| crystal | space group | system | functional | remark | surface formation energy [J m-2] | measured |
|---|---|---|---|---|---|---|
| (102) BeInAlSiAs$_{4}$ surface | I$\bar{4}$ | - | r²SCAN+rVV10 | - | 0.95 | - |
| (100) rock salt HfC surface | - | - | r²SCAN | - | 1.86 | HfC (phase not stated): mean surface energy 1.825 J/m² (1773 K, multiphase equilibrium) |
| (11$\bar{2}$0) SrAlSiH surface | P3m1 | d$_{slab}$ = 4.2 Å | r²SCAN+D3(BJ) | - | 1.09 | - |
| (100) Hg$_{2}$ZnSTe$_{2}$ surface | I$\bar{4}$m2 | d$_{slab}$ = 10.9 Å | GGA-PBEsol | - | 0.23 | - |
| (111) Cu$_{13}$Al$_{2}$SnS$_{16}$ surface | I$\bar{4}$2m | - | r²SCAN | - | 0.58 | - |
| (10$\bar{1}$0) Ta$_{2}$HgC surface | P6$_{3}$/mmc | - | r²SCAN+rVV10 | - | 2.41 | - |
| (001) Mn$_{11}$Pd$_{21}$ surface | P4/mmm | - | r²SCAN | - | 1.70 | - |
| (001) Ba$_{5}$Si$_{3}$ surface | P4/ncc | outermost layer Si, subsurface 4 Ba | r²SCAN | - | 0.53 | - |
| (110) NaAlTi$_{3}$O$_{8}$ surface | Cm | - | r²SCAN | - | 1.02 | - |
| (100) NiRh$_{2}$Se$_{4}$ surface | C2/m | outermost layer a half layer of Ni, subsurface 2 Se | r²SCAN | - | 0.52 | - |
| (311) EuRh$_{2}$ surface | Fd$\bar{3}$m | outermost layer a half layer of Rh, subsurface Eu | r²SCAN | - | 1.59 | - |
| (10$\bar{1}$) layered perovskite Ca$_{2}$Nb$_{2}$O$_{7}$ surface | P2$_{1}$ | outermost layer O, subsurface O and Ca | r²SCAN | - | 1.18 | - |
| (10$\bar{1}$2) NaGaMo$_{3}$O$_{8}$ surface | P6$_{3}$mc | - | r²SCAN+U | may be polar | 1.32 | - |
| (10$\bar{1}$2) MoNi$_{15}$Si$_{24}$ surface | P3m1 | non-spin-polarized | r²SCAN | - | 1.65 | - |
| (001) CsLaTe$_{4}$ surface | P4/nbm | - | r²SCAN | may be polar | 0.55 | - |
| (001) Cu$_{2}$CdSiSe$_{4}$ surface | I$\bar{4}$2m | - | r²SCAN+rVV10 | - | 0.44 | - |
| (10$\bar{1}$1) Sm$_{3}$Mg$_{2}$Al surface | P$\bar{3}$m1 | - | r²SCAN | perhaps lowered by a distortion | 1.10 | - |
| (331) half-Heusler NbCoSb surface | - | - | r²SCAN | - | 1.22 | - |
| (01$\bar{1}$2) Ba$_{2}$SrTeO$_{6}$ surface | R$\bar{3}$ | - | r²SCAN | - | 1.03 | - |
| (01$\bar{1}$2) LiCa$_{3}$OsO$_{6}$ surface | R$\bar{3}$c | outermost layer a half layer of LiCa, subsurface O | r²SCAN | - | 1.18 | - |
| (11$\bar{1}$) Ca$_{2}$Fe$_{3}$RuSi$_{4}$ surface | P1 | - | r²SCAN | - | 1.40 | - |
| MoNiP | Pnma | (110) surface, 9.2 Å film | HSE | doubtful: it includes the strain energy of another functional's geometry | 2.08 | - |
| LaGaOSe2 | Pca21 | (110) surface, ending in LaSe over Ga | r²SCAN | - | 0.55 | - |
| (011) MoO$_{2}$ surface | Pnma | - | r²SCAN | - | 1.49 | - |